With HSE06 + spin-orbit coupling, we obtain for electrons in Bi2Cu2O2TeS (P4mm) a maximum PF/τ at 300 K of 5.8 ×10¹⁰ W/(m K² s), a maximum PF/τ at 600 K of 20 ×10¹⁰ W/(m K² s) and a maximum PF/τ at 900 K of 37 ×10¹⁰ W/(m K² s).